When AgF in P21/m is calculated with r2SCAN, the mean Bader charge on silver atoms is 0.74 e and the mean Bader charge on fluorine atoms is -0.74 e. We ran r2SCAN on Sr(OH)Cl (strontium chloride hydroxide) in P6$_{3}$mc and found that its largest linear electro-optic coefficient is 2.80 pm/V, its max. electro-optic FOM (n³r) is 11.7 pm/V and its highest n³r normalized by the relative permittivity in the field direction is 2.12 pm/V. We ran r2SCAN+U on K$_{2}$NaUBr$_{8}$ in P2/m and found that its E$_{f}$ is -1.60 eV per atom. We ran MACE-MPA-0 (machine-learned potential) on Cr$_{2}$Mn$_{3}$Al in P4/mmm (+3% (001) biaxial strain) (remark: without LO-TO splitting) and found that its highest phonon wavenumber at q = 0 (without LO–TO splitting) is 263 cm⁻¹. When YMg5Sn6 in C2/m is calculated with r2SCAN, the E$_{f}$ is -0.18 eV per atom. We ran r2SCAN on the (110) face of Cr$_{4}$Rh$_{4}$Ni$_{5}$ in I4/m (19.4 Å thick layer) and found that its average nearest-neighbour interatomic distance is 2.479 angstrom, its film thickness measured between the outermost atomic centers is 19.29 angstrom and its smallest interatomic separation is 2.441 angstrom. When Li$_{4}$NiSi$_{2}$O$_{7}$ in P1 is calculated with r2SCAN+U, the first-neighbor distance r(Si–O) is 1.60 angstrom, the first-neighbor distance r(Li–O) is 1.89 angstrom and the first-neighbor distance r(Ni–O) is 1.96 angstrom. We ran BLYP+D3(BJ) on K4Li4SeSTe2 in I4mm and found that its E$_{f}$ is -1.47 eV per atom.